Calculated properties

According to hybrid DFT (HSE06), YPdAu4 (R3m) has a unit cell volume (hexagonal axes, 18 atoms) of 342.3 Å³. At the MACE-MPA-0 (machine-learned potential) level, VGe2 (P6222) shows a unit cell volume (9 atoms) of 131.8 Å³. At the PET-OMAD-S (machine-learned potential) level, AlAg3 (I4/mmm) shows a unit cell volume of 129.4 Å³, a number of formula units Z of 2 and a volume per atom of 16.18 Å³. According to PBE+D3(BJ), γ-GaSe (R3m) has a unit cell volume (hexagonal axes, 12 atoms) of 293.3 Å³. At the DFT (PBE) level, AlSrLiF6 (P312) shows a unit cell volume of 119.9 Å³ and a number of formula units Z of 1. At the BEEF-vdW level, Pb4S3SeTe4 (P3m1) (remark: doubtful: it relaxed to a cell whose proportions differ from the given one's by over 8%) shows a unit cell volume (12 atoms) of 400.9 Å³ and a volume per atom of 33.41 Å³. At the DFT (LDA) level, SbGaN2 (P3m1) shows a unit cell volume of 60.75 Å³ and a number of atoms in the cell of 4. At the DFT (r2SCAN) level, PdGa (P213) shows a unit cell volume (8 atoms) of 118.2 Å³. According to r²SCAN+rVV10, C12H30Cl2N2NiO6 (P-1) has a unit cell volume of 420.8 Å³ and a number of formula units Z of 1. At the r²SCAN+rVV10 level, NaKS (Pnma) shows a unit cell volume of 293.8 Å³, a number of atoms in the cell of 12 and a volume per atom of 24.48 Å³. According to DFT (r2SCAN), NdRh6Sb4 (P-6m2) has a unit cell volume of 201.1 Å³ and a number of formula units Z of 1. According to AM05, AlIn3As4 (Pmm2) has a unit cell volume of 217.2 Å³, a number of atoms in the cell of 8 and a volume per atom of 27.15 Å³.